Simulation summary

1. rhombohedral In4GaAs4Sb (R3m): PET-OMat-S (machine-learned potential) cell volume V (hexagonal axes) 895.3 Å³, number of formula units Z 3, volume per atom 29.84 Å³
2. orthorhombic hafnium zirconium carbide (HfZrC) (Imma): DFT-r2SCAN unit cell volume (Z = 8) 406.6 Å³
3. HgSnSe (P3m1): HSEsol unit cell volume (Z = 1) 79.62 Å³, volume per atom 26.54 Å³
4. trigonal ZnCd2S2Se (P3m1): DFT-PBE unit cell volume (6 atoms) 151.7 Å³
5. monoclinic HfZrGe2O8 (Pm): SevenNet-l3i5 (machine-learned potential) unit cell volume 142.1 Å³, number of formula units Z 1
6. rhombohedral ordered RbCd1.5Zn0.5F6 (R-3m): DFT-r2SCAN conventional cell volume (hexagonal axes) 975.8 Å³, number of atoms in the cell 54
7. hexagonal zirconium cobalt gallium hydride (Zr6CoGa2H10) (P-62c): DFT-r2SCAN cell volume 397.5 Å³, number of formula units Z 2
8. hexagonal zinc telluride (ZnTe) (P63/mmc): DFT-r2SCAN unit-cell volume 94.76 Å³, number of formula units Z 2, volume per atom 23.69 Å³